Calculated properties

Calculations on ordered RbNa0.5Li0.5Se [Ibam] with r²SCAN+rVV10 yield a hole effective mass along the c axis of 1.3 m_0, a hole effective mass along the a axis of 1.3 m_0 and a mh* along b of 8.9 m_0. With r2SCAN, we obtain for Sr2RhPdAl6 [R-3m] a minimum Rh–Al interatomic distance of 2.41 Å, a minimum Pd–Al interatomic distance of 2.53 Å and a minimum Sr–Al interatomic distance of 3.44 Å. Calculations on Sr2CuAl [R3m] with r²SCAN+rVV10 yield a Drude plasma energy ħΩ_p of 3.38 eV, a root mean square (RMS) electron velocity on the Fermi surface of 4.63 ×10⁵ m/s, an interconnect figure of merit ρλ of 22.7 ×10⁻¹⁶ Ω m², a smallest intraband plasma frequency of 3.00 eV, a highest plasma frequency ωp in any direction of 3.56 eV and a ρ0λ along the best axis of 21.8 ×10⁻¹⁶ Ω m². Calculations on RaPbF6 [R-3] with r2SCAN yield a K/G of 1.75, a longitudinal elastic wave velocity (vl) of 3.08 km s⁻¹, a transverse sound velocity of 1.76 km s⁻¹, an average sound velocity of 1.95 km s⁻¹, a θD of 231 K and a κ_min of 0.58 W m-1 K-1. With r²SCAN with HSE06 band edges, we obtain for the Ti2Ga/GaN(0001) interface (remark: this method failed its lab check) a ΦBn of 0.81 eV and a ΦBp of 2.34 eV. Calculations on BaAsN [C2/m] with r²SCAN+rVV10 yield a ⟨q_Bader⟩(Ba) of 1.34 e, a ⟨q_Bader⟩(As) of -1.14 e and a ⟨q_Bader⟩(N) of -0.20 e. With r2SCAN, we obtain for Zr2MnIr [P4/mmm] a real relative permittivity (n² − k²) at 633 nm of -4.9 and an imaginary part of the dielectric function at 633 nm of 20. Calculations on largely disordered HfNi on a HfO2 substrate with r²SCAN with HSE06 band edges (remark: a learned potential made the glass; doubtful) yield a ΦBp of 4.331 eV.